First-principles data

formula, space group, method, result
U2PaRb2Se6, #12, r²SCAN+rVV10, electron mass (along b) 0.67 m_e; electron mass (at 7° from a) 0.75 m_e; electron mass (at 7° from the normal to the ab plane) 1.4 m_e
KNa(BH4)2, R-3m, r²SCAN, electron mass (in the ab plane) 0.76 m_e; electron mass (along c) 0.75 m_e
ScTaS4, P2/m, r²SCAN+rVV10, electron mass (along b) 0.15 m_e; electron mass (at 11° from [10−1]) 1.4 m_e; electron mass (at 7° from [101]) 5.9 m_e
C16H17AlBrNS, #2, r²SCAN+rVV10, electron mass (at 8° from [011]) 2.6 m_e; electron mass (at 11° from [01−1]) 5.8 m_e